compound	symmetry	functional	result
HfGeCl6	P-31c, No. 163	r2SCAN+rVV10	elastic constant (C11) 35.1 GPa; elastic constant (C12) 19.5 GPa; elastic constant (C13) 5.2 GPa; elastic constant (C33) 22.5 GPa; elastic constant (C44) 6.3 GPa; elastic constant (C15) -1.9 GPa
Ni2Mn3Sb(PO4)6	P1, No. 1	r2SCAN+U	elastic constant (C45) -6.2 GPa; elastic constant (C46) -10.5 GPa; elastic constant (C56) -13.2 GPa